First-principles data

Task: estimate the r2SCAN+U, scaled to measurement result for olivine-type Al2MgS4.
Answer: energy of Mn²⁺'s emission from r2SCAN+U 1.76 eV